* Ba16Cu7ThHfTe7O48 [Amm2, #38]: r2SCAN+U cell volume V 2237 Å³, number of formula units Z 2, volume per atom 13.98 Å³
* PbGeSi14 [P-42m, #111]: GGA-PBE volume of the conventional unit cell 346.1 Å³, number of atoms in the cell 16
* Pd4AuHg3 [P4/mmm]: r²SCAN unit cell volume 137.0 Å³, number of formula units Z 1, volume per atom 17.13 Å³
* TiZrSSe3 [P3m1, #156]: BEEF-vdW volume of the conventional unit cell 152.6 Å³, number of atoms in the cell 6, volume per atom 25.43 Å³